Computed values

| Compound | Symmetry | Functional | Result |
|---|---|---|---|
| rhombohedral B₆N₅As | R32 | rVV10 | conventional cell volume (hexagonal axes, Z = 3) 391.6 Å³ |
| monoclinic AgCrI₄ | C2/m | r²SCAN+U+rVV10 | conventional cell volume (12 atoms) 389.2 Å³ |
| orthorhombic SnCd₃SeTe₃ | Amm2 | r²SCAN | unit-cell volume 525.8 Å³; number of atoms in the cell 16; volume per atom 32.86 Å³ |
| monoclinic C₃FN | P2₁/m | r²SCAN+D3(BJ) | volume of the conventional unit cell 149.9 Å³; number of atoms in the cell 10 |